| Formula | Space group | Case | Functional | Eu isomer shift relative to EuF3 [mm/s] | Quadrupole coupling eQV_zz at the Eu site [mm/s] |
|---|---|---|---|---|---|
| cubic rubidium europium iridium hydride RbEuIrH6 | F-43m | 151Eu Mössbauer effect | DFT (r2SCAN) | -13.8 | 0.00 |